DFT results

1. InHf (space group No. 123): DFT (r2SCAN) average Hf Bader charge 0.79 e, average In Bader charge -0.79 e